Computed values

| Formula | Space group | Method | ΔH_f [eV atom⁻¹] |
|---|---|---|---|
| FeCoGe2 | P21 | r²SCAN | 0.04 |
| MgMnB2O5 | P-1 | r2SCAN+U | -2.68 |
| GaPu3S6 | Cmc21 | r²SCAN | -1.84 |
| Mg2Hg2SeTe3 | Pm | HSE | -0.68 |
| Ta4Nb4Mo | I4/mmm | r²SCAN | -0.05 |
| Eu3Fe5O12 | Ia-3d | BLYP | -2.08 |
| Zn2GeSiBiSb3 | P1 | BEEF-vdW | 0.05 |
| Hf6Ge7Se7 | P4/nmm | r2SCAN+rVV10 | -0.97 |
| Mo2IrAg2Pt3 | Pmm2 | PET-OMat-S (machine-learned potential) | 0.02 |
| Rb2ZrClI3Br2 | Cm | GGA-PBEsol | -1.64 |
| Hf2SnN | R-3m | PET-MAD-S 1.6 (machine-learned potential) | -1.10 |
| SrMgF4 | P21 | BEEF-vdW | -3.88 |